| Compound | Symmetry | System | Theory | Remark | Result |
|---|---|---|---|---|---|
| trigonal Bi2In4S9 | P-3c1, trigonal | - | r2SCAN shifted to the HSE06 gap+SOC | - | ordinary refractive index at 589 nm 3.82; nc(589 nm) 3.93 |
| tetragonal CsIn3 | I-4m2, tetragonal | - | DFT-r2SCAN | - | effective mass of electrons 0.15 m₀ |
| triclinic Rb2CuPu3O12 | P-1, triclinic | - | DFT-r2SCAN | - | volume 17.1 Å3/atom |
| Zn-for-Ga substitution at the Pt/GaN interface, Pt(001) on GaN(0001) | - | impurity sheet density 1.42×10¹⁴ cm⁻² | DFT-r2SCAN | a lone dopant may differ; an idealized interface; this method failed its lab check on Si and Ge | substitutional impurity energy on the gallium site in the bulk region of GaN, referenced to the principal interface site 0.76 eV; relative energy for Ga-site substitution in the 5th GaN atomic layer (main interface site taken as zero) 0.58 eV; energy on the Ga site in the third GaN atomic layer relative to the main interface site 0.33 eV; relative energy when substituting for Ga in the first GaN atomic layer (main interface site = 0) 0.00 eV |
| cubic Hf2MnCo | Fm-3m, cubic | - | DFT-r2SCAN | - | magnetization M 0.00 Bohr magnetons per atom |
| Sc4W2Si3C3 | C2/c | - | DFT-r2SCAN | - | N(EF) with SOC 0.29 per eV per atom; E_coh (SOC) 6.31 eV atom⁻¹ |
| orthorhombic Ba7Mn8V2O10F23 | Cmmm, orthorhombic | - | r2SCAN+U | - | EFG Vzz (V) -2.48 ×10²¹ V/m²; η of the EFG at V 0.49; absolute value of the nuclear quadrupole coupling constant of vanadium 3.12 MHz; highest V NQR frequency 0.651 MHz |
| tetragonal Ca2MgAl | P4/mmm, tetragonal | - | DFT-r2SCAN | - | reflectivity for light of wavelength 450 nm 58 %; reflectivity for light of wavelength 550 nm 60 %; reflectivity for light of wavelength 633 nm 62 %; reflectivity for light of wavelength 650 nm 62 % |
| orthorhombic CaCu2O3 | Pmmn, orthorhombic | O 1s level | DFT-HSE06 | - | electron binding energy with the valence band edge Ev taken as zero 527.07 eV |
| CaWO4 | I41/a | (101) surface, ending in O over O, W and O | DFT-r2SCAN | - | surface relaxation Δz of the outer O atoms (relative to the slab center, outward positive) -0.10 Å |
| NaRaSb | P-62m | - | r2SCAN+rVV10 shifted to the HSE06 gap | - | refractive index in the long-wavelength limit 2.95; clamped-ion dielectric permittivity ε(∞) 8.73; real part of the complex refractive index at 589 nm 3.79; zero-frequency electronic birefringence Δn(0) 0.033; birefringence value (Δn) at λ = 589 nm 0.394; energy at which direct absorption first reaches 1 per micrometre 1.32 eV |
| Mg3CdTe4 | P-43m | - | r2SCAN+rVV10 | - | EFG Vzz (Mg) -0.094 ×10²¹ V/m²; η of the EFG at Mg 0.00; absolute value of the nuclear quadrupole coupling constant of magnesium 0.450 MHz; highest Mg NQR frequency 0.135 MHz; EFG Vzz (Cd) 0.00 ×10²¹ V/m²; EFG Vzz (Te) 9.66 ×10²¹ V/m² |
| Hf2TaInC2 | P63/mmc | - | DFT-r2SCAN | - | NN Hf–C separation 2.22 Å; NN Ta–C separation 2.29 Å; NN Hf–In separation 3.12 Å |
| tetragonal CoPd2 | I4/mmm, tetragonal | - | DFT-r2SCAN | - | magnetization M 0.91 Bohr magnetons per atom |
| monoclinic GeIrS | P21/c, monoclinic | - | DFT-r2SCAN | - | square root of the a-axis mean-square displacement of S at 298 K 0.062 Å; u_rms(S) along b at 298 K 0.060 Å; S c-axis RMS displacement at 298 K 0.062 Å |
| orthorhombic MgSiN2 | - | - | the RPA on formation and cohesion (on r2SCAN's orbitals) | - | formation energy E_f at the RPA level -1.32 eV atom⁻¹; RPA atomization energy per atom 5.17 eV atom⁻¹ |
| cubic RbCs2Bi | Fm-3m, cubic | - | PET-OMAD-S (machine-learned potential) | without LO-TO splitting | maximum zone-center phonon frequency (no LO-TO splitting) 66 1/cm |
| tetragonal YbF2 | P42/mnm, tetragonal | - | DFT-r2SCAN | - | mean imaginary dielectric constant ε₂ due to interband transitions at wavelengths of 800 to 2500 nm 0.28 |
| orthorhombic W2MoMn3B4 | Amm2, orthorhombic | - | DFT-r2SCAN | - | volume 10.3 Å3/atom |
| β-Ga2O3 | C2/m, monoclinic | Li at the Ga position | PBE0 | - | (0/+) thermodynamic transition level above the valence band edge 1.44 eV; (-/0) thermodynamic transition level above the valence band edge 1.73 eV; (2-/-) thermodynamic transition level above the valence band edge 2.00 eV |
| rhombohedral B6As (01-12) covered by cubic Fe (110) | - | - | r2SCAN+rVV10 | this method failed a lab check: work of separation | interface separation energy 3.55 J m⁻² |
| Cu2ZnGeTe3S | Cm | - | HSE06+SOC | - | undoped Seebeck coefficient along the third-best conducting direction at room temperature -509 μV/K; undoped Seebeck coefficient along the third-best conducting direction at 600 K -298 μV/K; undoped Seebeck coefficient along the third-best conducting direction at 900 K -216 μV/K |
| rhombohedral KPd2O3 | R-3m, rhombohedral | - | HSE06+SOC | - | intrinsic Seebeck coefficient along the a axis at 900 K 234 μV/K; undoped thermopower at 900 K with ∇T along c -812 μV/K |
| tetragonal Mg2PbGeP4 | I-4, tetragonal | in the Mg2PbGeAs4 lattice | DFT-r2SCAN | - | computed band-gap energy 0.86 eV |